Computed values

Calculations on Al2Zn3O6 [R3m, no. 160] with PBEsol yield a formation energy of -2.1 eV per atom.

Calculations on V4Hf3N8 [P63/mmc, no. 194] with r2SCAN yield a formation energy of -1.5 eV per atom.